Simulation summary

We ran RPBE on a (001)-oriented surface of tetragonal Ru2BaGe2 in I4/mmm, tetragonal (slab: large) and found that its ΔE_H (RPBE) is -0.123 eV, its RPBE Ead(CO) is -0.88 eV and its DFT-RPBE adsorption energy of atomic hydrogen minus that of CO is 0.75 eV.
When monoclinic Dy4B6O15 in C2/c, monoclinic (at 600 K) is calculated with r²SCAN, the κL,a is 2.5 W/mK, the lattice thermal conductivity κl in the b direction is 2.9 W/mK and the lattice thermal conductivity along the c axis is 2.6 W/mK.
When FrPaAs2 in R-3m is calculated with r2SCAN+rVV10 shifted to the HSE06 gap, the long-wavelength limit of the optical refractive index n∞ is 3.06, the high-frequency dielectric constant is 9.39, the refractive index at a wavelength of 589 nm is 4.99, the double refraction at long wavelengths is 0.534, the birefringence at 589 nm is 2.243 and the photon energy at which the direct absorption coefficient reaches 1 μm⁻¹ is 1.88 eV.
We ran r²SCAN on Sc3Zr2Sb3 in P63/mcm and found that its reflectance at 450 nm is 39 %, its reflectance at 550 nm is 42 %, its reflectance at 633 nm is 42 % and its reflectance at 650 nm is 41 %.
When Ca3AlN3 in P4/mmm (+2% uniaxial strain along [001]) is calculated with HSE06, the V/N is 16.5 Å^3/atom.
We ran r²SCAN on orthorhombic PdSr3P4 in Immm, orthorhombic and found that its elastic shear modulus is 30.8 GPa, its Young's modulus (Y) is 79.3 GPa, its negative ratio of transverse to axial strain is 0.29, its crystallographic density Dx is 4.16 g cm⁻³, its inverse volume compressibility is 61.2 GPa and its universal anisotropy factor AU is 0.52.
We ran r2SCAN+rVV10 on rhombohedral Hg3CaBr8 in R-3m, rhombohedral and found that its calculated energy band gap is 1.99 eV.
When NaSb in P21/c is calculated with PBE0, the calculated energy band gap is 1.51 eV. When it is measured, the band gap is 0.8 eV (monoclinic, approximate).